Formula & Symmetry & System & Method & Remark & Result & lab value \\
\hline
Cu2CdSiTe2Se2 & Fmm2 & holes & r2SCAN with spin–orbit coupling & The undoped crystal's own electrons and holes change the coefficient by 10 μV/K or more up to 10¹⁸ per cm³ at 600 K and up to 10¹⁹ at 900 K, and the second set's often at heavier doping and lower temperature too. Those values, of which some even have their sign reversed, hang on the gap, and on giving electrons and holes the same relaxation time. r2SCAN usually makes a gap too narrow. HSE06 gives these bands a gap of 1.08 eV & S at carrier concentration 1e+18 cm⁻³ and T = 300 K 426 μV K⁻¹; S at carrier concentration 1e+19 cm⁻³ and T = 300 K 243 μV K⁻¹; S at carrier concentration 1e+20 cm⁻³ and T = 300 K 118 μV K⁻¹; S at carrier concentration 1e+21 cm⁻³ and T = 300 K 71 μV K⁻¹ & - \\
CuCdSnO4 & Imma & - & HSE06 & - & calculated direct gap E$_g$^dir 2.52 eV; calculated electronic band gap E$_g$ with SOC included 2.52 eV & - \\
orthorhombic SrSnO$_3$ & Pnma & interstitial oxygen (O$_{\mathrm{i}}$) & r2SCAN with HSE06 band edges & further charges may be stable & E$_{ZPL}$ (electron capture, initial charge +1) 2.55 eV; relaxation energy E$_{rel}$ (electron capture, initial charge +1) 1.04 eV; average phonon energy for electron capture in charge state +1 77 meV; HR factor S, lower limit (e⁻ capture, charge state +1) 13.4; classical barrier height E$_b$ for radiationless electron capture at defect charge +1 0.55 eV; free-to-bound emission peak (radiative electron capture, initial q = +1) 1.51 eV & - \\
orthorhombic MnSn$_2$TeO$_8$ & Cmmm & - & r2SCAN+U & - & average Bader volume of Mn 9.6 Å3; average Bader volume of Sn 10.2 Å3; average Bader volume of Te 8.6 Å3; average Bader volume of O 13.1 Å3 & - \\
monoclinic La$_6$CoAg$_2$ & P2$_1$/c & - & r2SCAN & - & formation energy -0.1 eV per atom & - \\
tetragonal ordered Na$_{1.5}$Li$_{0.5}$Se & P$\bar{4}$m2 & - & PBEsol & - & minimum optical phonon frequency ω$_{min}$ at the Γ point (imaginary modes negative) 80.16 cm-1; average electronic part of the relative permittivity 4.069; isotropically averaged refractive index n(λ → ∞) 2.017; double refraction (n$_e$ − n$_o$) -0.001 & - \\
tetragonal La$_2$CoAgN & P4/mmm & - & r2SCAN & metallic, and in good metals electrons carry most of the heat & bulk/shear modulus ratio 2.25; compressional wave velocity 4.44 km s⁻¹; transverse sound velocity 2.35 km s⁻¹; mean acoustic wave velocity 2.62 km s⁻¹; Debye temperature (Θ$_D$) 285 K; κ$_{ph}$,min 0.68 W/m·K & - \\
trigonal MgAl$_2$C$_2$(0001)/hexagonal ZnO(0001)B heterojunction, lattice match 3 & - & - & r2SCAN+rVV10 with HSE06 band edges & - & valence band offset E$_v$(film) − E$_v$(substrate) 2.16 eV; conduction band offset E$_c$(film) − E$_c$(substrate) 2.17 eV & - \\
monoclinic Mg$_8$Pd$_2$Ag & Cm & - & r2SCAN & - & ω$_p$ 6.16 eV; RMS Fermi velocity 9.01 ×10⁵ m/s; ρ$_{0λ}$ product 12.5 ×10⁻¹⁶ Ω m²; smallest principal plasma frequency 5.31 eV; maximum plasma frequency 6.73 eV; ρλ product along the best axis 10.7 ×10⁻¹⁶ Ω m² & - \\
ε-FeSi & P2$_1$3 & - & PET-OMat (a learned potential that was trained on PBE), at its own relaxed structure and not DFT's & - & formation energy -0.5 eV per atom & formation enthalpy = -18.8 kcal/mol (293 K, aluminium solution calorimetry) \\
tetragonal LiAgCl$_2$ & P$\bar{4}$m2 & - & r2SCAN shifted to the HSE06 gap & - & n$_∞$ 1.72; high-frequency dielectric constant ε$_∞$ 2.95; index of refraction at 589 nm 1.74; birefringence in the long-wavelength limit 0.024; birefringence Δn at 589 nm 0.026; V-number 37 & - \\
hexagonal CmCl$_3$ & P6$_3$/m & - & r2SCAN & - & calculated electronic band gap E$_g$ with SOC included 3.54 eV & - \\